Calculations on Pb₂SSe in Pmn2₁ with PET-OMat-S (machine-learned potential) yield a unit-cell volume of 229.4 Å³ and a number of formula units Z of 2. With TM, we obtain for HfSnO₄ (hafnium tin oxide) in P2₁/c a cell volume V of 149.0 Å³, a number of atoms in the cell of 12 and a volume per atom of 12.42 Å³.